compound & space group & functional & remark & result \\
\hline
ZrTiCrMn$_{2}$Ni & Cm, no. 8 & DFT (r2SCAN) & - & magnetic moment 1.93 μB/formula unit \\
alpha-ZnP2O6 & C2/c & DFT (r2SCAN) & - & total magnetic moment per formula unit 0.00 μB \\
ReFePdNi$_{5}$ & P4/mmm, no. 123 & DFT (PBEsol) & another spin order may be lower & net moment 4.60 μB/formula unit \\
Ba3Pb2Br10 & Pnma & r²SCAN+rVV10 & - & net magnetic moment 0.00 μB per formula unit \\
SrCr$_{2}$O$_{5}$ & P2$_{1}$/m, no. 11 & WC & - & total spin moment 0.04 μB/formula unit \\
TiPt$_{6}$Sn & Fm$\bar{3}$m, no. 225 & DFT (r2SCAN) & - & magnetic moment 0.00 μB per formula unit \\
Ho$_{3}$ONSe$_{2}$ & C2/m, no. 12 & DFT (r2SCAN) & 4f moments left out & total spin moment per formula unit 0.00 μB \\
Ba$_{12}$Ag$_{6}$N & R$\bar{3}$, no. 148 & DFT (r2SCAN) & - & net magnetisation per formula unit 0.8 Bohr magnetons \\